Simulation summary

When O7 Ti1 W2 [P-1] is calculated with r2SCAN+U+rVV10, the conventional cell volume (Z = 4) is 447.2 Å³.

We ran r2SCAN+rVV10 on AgC12N2H8Cl [C2] and found that its conventional cell volume (48 atoms) is 499.2 Å³.

We ran DFT (PBEsol) on beta-SrSi2 and found that its conventional cell volume (Z = 4) is 265.9 Å³.

When Li1 Na1 O6 Ta2 [I4/mmm] is calculated with DFT (r2SCAN), the conventional cell volume (40 atoms) is 450.4 Å³.